We ran PBEsol on MgAlInGeO6 [R3] and found that its electron effective mass m* is 0.29 mₑ.

We ran r2SCAN+rVV10 on CaUBr6 [C2/c, #15] and found that its formation energy relative to the convex hull is 13 meV atom⁻¹, its cohesive energy E_c is 3.99 eV per atom, its ρ is 4.45 g/cm3 and its formation enthalpy with spin-orbit coupling is -1.854 eV per atom.

We ran r²SCAN on V2NiP3 [C2/m, #12] and found that its net spin moment is 0.00 Bohr magnetons per atom.

We ran r²SCAN on RuTa2O7F [Cmmm] (at 600 K) and found that its 100 × F_cubic/F_harmonic at classical thermal displacements is 18, its percentage of the inverse lifetime of heat-carrying phonons due to four-phonon collisions is 14 and its percentage contribution of tunneling to thermal conductivity is 13.